Formula, Space group, Theory, Result
ThZr(CN2)N2, P4mm, r²SCAN, cell volume V (Z = 1) 120.5 Å³
BaGaGe (barium gallium germanide), P6₃/mmc, r²SCAN, volume of the conventional unit cell (Z = 4) 334.4 Å³
Bi₃AsTe₆, R3m, r2SCAN+rVV10, "unit cell volume (hexagonal axes, Z = 3) 997.0 Å³"
Zn₃SnTe₄ (zinc tin telluride), Pm3̄m, PET-MAD-S 1.6 (machine-learned potential), conventional cell volume (8 atoms) 205.4 Å³
InBiTa₂O₈ (indium bismuth tantalum oxide), I4̄, GAM, cell volume (24 atoms) 316.2 Å³
Ta₂V₃Ge (tantalum vanadium germanide), P6₃/mmc, r²SCAN, conventional cell volume (Z = 2) 179.0 Å³
VOF, Pmn2₁, r2SCAN+U, unit cell volume (6 atoms) 65.88 Å³; volume per atom 10.98 Å³
ZnSnAsSb, I2₁2₁2₁, LDA, unit cell volume (16 atoms) 438.6 Å³; volume per atom 27.41 Å³
2H-WSSe, -, PBE+D3(BJ), unit-cell volume (6 atoms) 111.3 Å³
Cs₃SO₄F, P4̄3m, r²SCAN, cell volume (9 atoms) 208.8 Å³; volume per atom 23.19 Å³
intermetallic Rh₂ZnAl, P4/mmm, PET-MAD-S 1.6 (machine-learned potential), cell volume 53.15 Å³; number of atoms in the cell 4; volume per atom 13.29 Å³
GaAlN₂ (gallium aluminum nitride), P3m1, CHGNet 0.3.0 (machine-learned potential), unit cell volume 44.61 Å³; number of formula units Z 1
SnSb₂Te₄, R3̄m, rev-vdW-DF2, "cell volume (hexagonal axes, Z = 3) 685.4 Å³"
Mn₃Se₂S, Cmc2₁, r2SCAN+rVV10, unit cell volume 561.1 Å³; number of atoms in the cell 24
Ruddlesden-Popper Sr2TiO4, I4/mmm, rigid-ion Morse (force field), unit cell volume (Z = 2) 193.8 Å³; volume per atom 13.84 Å³
AuTe₂Br, Cmcm, r2SCAN+rVV10, volume of the unit cell 460.8 Å³; number of atoms in the cell 16